{"formula": "Mo3Ta", "sg": "Immm, orthorhombic", "xc": "r2SCAN meta-GGA", "unit-cell volume [Å³]": 129.1, "number of formula units Z": 2}
{"formula": "HgMnSe2O8", "sg": "C2/m, monoclinic", "xc": "r2SCAN+U", "unit-cell volume [Å³]": 348.5, "number of atoms in the cell": 24}
{"formula": "Sn2SrBa2O7", "sg": "I4/mmm, tetragonal", "xc": "SevenNet-l3i5 (machine-learned potential)", "unit-cell volume [Å³]": 376.8, "number of formula units Z": 2, "volume per atom [Å³]": 15.70}
{"formula": "HfNiCuIn", "sg": "F-43m", "xc": "r2SCAN meta-GGA", "unit-cell volume [Å³]": 247.6, "number of atoms in the cell": 16, "volume per atom [Å³]": 15.48}
{"formula": "PtAgWV", "sg": "Pmmm, orthorhombic", "xc": "HSE06 hybrid DFT", "unit-cell volume (4 atoms) [Å³]": 59.91, "volume per atom [Å³]": 14.98}
{"formula": "RuFeSr4O8", "sg": "Cmmm, orthorhombic", "xc": "r2SCAN+U", "unit-cell volume (Z = 2) [Å³]": 384.7}
{"formula": "MoTe2", "sg": "P63/mmc", "xc": "HSE06+D3", "unit-cell volume [Å³]": 141.3, "number of atoms in the cell": 6}
{"formula": "P4S10", "sg": "P-1", "xc": "r2SCAN+rVV10", "unit-cell volume [Å³]": 698.3, "number of formula units Z": 2}
{"formula": "InMo4C2As", "sg": "P-6m2, hexagonal", "xc": "WC", "unit-cell volume [Å³]": 110.6, "number of atoms in the cell": 8}
{"formula": "IrRu3Hf4", "sg": "I4/mmm, tetragonal", "xc": "r2SCAN+rVV10", "unit-cell volume [Å³]": 268.8, "number of formula units Z": 2}
{"formula": "Cd2Mg4SSe2Te3", "sg": "Cm, monoclinic", "xc": "PBE+D3(BJ)", "unit-cell volume (24 atoms) [Å³]": 718.9}
{"formula": "D03 GaFe3", "xc": "rev-vdW-DF2", "unit-cell volume [Å³]": 186.4, "number of formula units Z": 4}